[DFT-PBEsol] AlTiIrNb in F4̄3m, on the lattice of NbIrCuAl (remark: without LO-TO splitting): highest optical phonon frequency at Γ = 343 cm^-1
[r²SCAN+U] Fe₈Mn₃CuO₁₆ in R3m: copper 3d occupation number per atom = 9.3, DOS-weighted average of E − EF over occupied Cu 3d states = -2.08 eV, manganese 3d occupation number per atom = 5.2, DOS-weighted average of E − EF over occupied Mn 3d states = -2.49 eV, iron 3d occupation number per atom = 5.7, DOS-weighted average of E − EF over occupied Fe 3d states = -6.44 eV
[r²SCAN+rVV10] aragonite (calcium carbonate): E_coh = 6.18 eV atom⁻¹; vs experimental value: CaCO3 (R-3c): cohesive energy 2849.3 kJ/mol (298.15 K, enthalpy of atomisation at 298 K)
[DFT-r2SCAN] orthorhombic niobium oxyphosphate: theoretical direct-gap volume deformation potential aV = -3.67 eV, bulk modulus (K) = 152 GPa
[DFT-r2SCAN] Al₃Ir₂NiY₃ in P6̄2m: N_4d(EF) of Y in states/(eV·Y atom) = 0.66, N_3d(EF) of Ni in states/(eV·Ni atom) = 0.39, N_5d(EF) of Ir in states/(eV·Ir atom) = 0.44, N_3p(EF) of Al in states/(eV·Al atom) = 0.48
[DFT-r2SCAN] BiGa₃Pt₄Ba₂ in P4̄m2: principal EFG component Vzz at the Ba site = 3.08 ×10²¹ V/m², asymmetry parameter of the electric field gradient at Ba = 0.31, magnitude of CQ(Ba) = 17.6 MHz, highest nuclear quadrupole resonance frequency of barium = 8.93 MHz, principal EFG component Vzz at the Bi site = -27.6 ×10²¹ V/m², asymmetry parameter of the electric field gradient at Bi = 0.00
[r²SCAN with HSE06 band edges] baddeleyite-type niobium oxynitride, N monovacancy (remark: further charges may be stable): ZPL energy for hole capture by the +1 charge state = 1.46 eV, lattice relaxation energy for hole capture by the +1 charge state = 0.40 eV, average vibrational quantum for hole capture by a center of charge +1 = 58 meV, Huang–Rhys factor S (lower bound, hole capture, q = +1) = 6.9, classical activation energy for non-radiative capture of a hole by the defect with charge +1 = 0.69 eV, luminescence band maximum for radiative capture of a hole by the defect with charge +1 = 1.06 eV
[r²SCAN+rVV10 shifted to the HSE06 gap] C18H14N2O4Zn in C2/c: c-axis refractive index at 589 nm = 1.57, refractive index n along [010] at λ = 589 nm = 1.82, n(589 nm) for E ⊥ bc = 1.84
[r²SCAN with HSE06 band edges] Zn₃CaO₄ in Cm, F substitutional on O, site 2a at 0.57 0 0.25, in the growth that favours it most: formation energy in the +1 charge state with the Fermi level at the valence band maximum = -2.02 eV, formation energy in the 0 charge state with the Fermi level at the valence band maximum = 0.96 eV
[DFT-r2SCAN] TaCaSbO₆ in P3̄1c: principal EFG component Vzz at the O site = 6.33 ×10²¹ V/m², asymmetry parameter of the electric field gradient at O = 0.38, magnitude of CQ(O) = 3.92 MHz, highest nuclear quadrupole resonance frequency of oxygen = 1.14 MHz
[DFT-PBEsol] Ir4NbV3 in I4/mmm: elastic constant C33 = 441.4 GPa, elastic constant C44 = 161.2 GPa, Poisson's ratio from the Hill-averaged bulk and shear moduli = 0.310, polycrystalline longitudinal sound velocity = 5.559 km/s, vt (polycrystal) = 2.918 km/s, Debye temperature derived from elastic moduli = 403.0 K
[r²SCAN+U] V₂ZrBa₃O₉ in C2: elastic modulus c44 = 74.5 GPa, elastic modulus c55 = 93.6 GPa, elastic modulus c66 = 87.6 GPa, elastic modulus c15 = 1.1 GPa, elastic modulus c25 = -14.8 GPa, elastic modulus c35 = -7.1 GPa
[r²SCAN+rVV10] 1T-PtTe₂ (0001)/hexagonal Ta₂AlC (0001) junction: separation work = 2.30 J/m^2, closest atomic contact across the interface = 2.69 angstrom, contact potential across the interface = -0.660 eV
[SevenNet-0 (machine-learned potential)] Pu4O4ICl3 in I4mm: GH = 16.24 GPa, modulus of elasticity (Hill average) = 40.84 GPa, highest Gamma-point phonon wavenumber of the calculated cell = 496.5 cm^-1, Poisson's ratio from the Hill-averaged bulk and shear moduli = 0.258, polycrystalline longitudinal sound velocity = 2.403 km/s, vt (polycrystal) = 1.373 km/s
[DFT-r2SCAN] Sr2Ir3PtGe4 in P-4m2: principal EFG component Vzz at the Sr site = 2.40 ×10²¹ V/m², asymmetry parameter of the electric field gradient at Sr = 0.23, magnitude of CQ(Sr) = 17.7 MHz, highest nuclear quadrupole resonance frequency of strontium = 2.93 MHz
[DFT-r2SCAN] Ni₉CoMn₂ in P4/mmm: Js = 1.39 T, spin polarisation at the Fermi level = -57 %